Computed values

- tetragonal Ag₂RuSc₃ (P4/mmm): DFT-PBEsol cell volume (6 atoms) 108.7 Å³
- tetragonal ZnFe₂VN (P4/mmm): MACE-MPA-0 (machine-learned potential) (remark: not the ground state) cell volume V 56.12 Å³, number of atoms in the cell 5
- Sc2Te3 (P21/m): DFT-PBEsol cell volume V (10 atoms) 288.2 Å³
- cubic lithium antimonide: WC unit-cell volume (16 atoms) 278.7 Å³
- pyrite-type rhodium disulfide: DFT-r2SCAN conventional cell volume 189.0 Å³, number of formula units Z 4
- hexagonal ZnKAs (P6₃/mmc): PET-OMAD-S (machine-learned potential) volume of the unit cell 154.9 Å³, number of formula units Z 2
- orthorhombic MoZrH (Amm2): DFT (LDA) volume of the conventional unit cell 76.14 Å³, number of formula units Z 2
- HfTi2O6 (Fddd): DFT-r2SCAN volume of the conventional unit cell (72 atoms) 882.7 Å³, volume per atom 12.26 Å³
- tetragonal Mg₂SnSr₂Se₅ (I4mm): MACE-MPA-0 (machine-learned potential) cell volume (20 atoms) 544.3 Å³
- hexagonal PtRu (P6̄m2): DFT-PBEsol volume of the conventional unit cell (2 atoms) 28.40 Å³
- orthorhombic Cr₃GeC (Cmcm): DFT-r2SCAN unit-cell volume 236.0 Å³, number of formula units Z 4
- monoclinic C₁₁H₈HgI₃N₃O (C2/m): r2SCAN+rVV10 cell volume (Z = 4) 1564 Å³, volume per atom 14.48 Å³
- rhombohedral Cu₃NaSe₂ (R3̄m): DFT-r2SCAN volume of the conventional unit cell (hexagonal axes, Z = 3) 320.5 Å³
- B2 NiGa (Pm-3m): SevenNet-l3i5 (machine-learned potential) volume of the conventional unit cell (2 atoms) 24.75 Å³
- NbVW2 (Fm-3m): DFT-r2SCAN volume of the conventional unit cell (Z = 4) 250.1 Å³
- Lu3Sc4MgIr8 (Pm-3m): DFT-r2SCAN conventional cell volume (16 atoms) 273.1 Å³
- monoclinic MoHf₂ (C2/m): DFT-PBEsol conventional cell volume 228.5 Å³, number of formula units Z 4, volume per atom 19.04 Å³
- demicheleite-(I) (bismuth sulfoiodide) (Pnma): DFT (LDA) cell volume 342.0 Å³, number of formula units Z 4
- Bi3Se4 (R-3m): rev-vdW-DF2 unit cell volume (hexagonal axes) 610.5 Å³, number of formula units Z 3
- cubic Mn₄TiSc (F4̄3m): DFT-r2SCAN (remark: doubtful) cell volume (24 atoms) 325.2 Å³
- Ca2Mg2Ag3AuZn2 (C2): DFT-PBEsol cell volume V (Z = 2) 414.1 Å³
- trigonal Sr₃OTe₂ (P3̄m1): SevenNet-l3i5 (machine-learned potential) unit cell volume (6 atoms) 183.2 Å³
- trigonal Pb₂Ag₂ScCa (P3̄m1): DFT-r2SCAN cell volume V 146.8 Å³, number of formula units Z 1, volume per atom 24.46 Å³
- rhombohedral Nb₃C₂ (R3̄m): DFT-r2SCAN cell volume V (hexagonal axes) 194.7 Å³, number of atoms in the cell 15
- monoclinic BiCdAg (C2/m): r2SCAN+SOC volume of the unit cell (12 atoms) 310.2 Å³
- orthorhombic GaCd₂CuTe₄ (Pmn2₁): r2SCAN+rVV10 conventional cell volume 489.9 Å³, number of formula units Z 2, volume per atom 30.62 Å³
- Ba2SrTi2O7 (Cmmm): DFT-r2SCAN unit cell volume (Z = 4) 663.9 Å³
- trigonal Al₇V₆Ba₇ (P3̄m1): DFT-PBE volume of the conventional unit cell 551.4 Å³, number of formula units Z 1
- Ta3AgAu (Cm): DFT-r2SCAN volume of the unit cell (Z = 6) 525.8 Å³, volume per atom 17.53 Å³
- SrPbCl4 (P4/mmm): DFT-r2SCAN unit cell volume (Z = 1) 171.3 Å³
- monoclinic Co₃LiK₂F₁₂ (C2/m): PBE+U cell volume (36 atoms) 533.2 Å³
- orthorhombic perovskite rubidium niobate: MACE-MPA-0 (machine-learned potential) cell volume V 145.9 Å³, number of formula units Z 2, volume per atom 14.59 Å³